Simulation summary

With anisotropic Eliashberg theory in r2SCAN, we obtain for monoclinic titanium nitride (Ti₄N₃) (space group C2/m, no. 12) a r2SCAN superconducting critical temperature from the anisotropic Eliashberg equations of 0.9 K.
Calculations on tetragonal intermetallic Tm₂Ni₂Sn (space group P4/mbm, no. 127) with anisotropic Eliashberg theory in r2SCAN yield a r2SCAN superconducting critical temperature from the anisotropic Eliashberg equations of 0.2 K.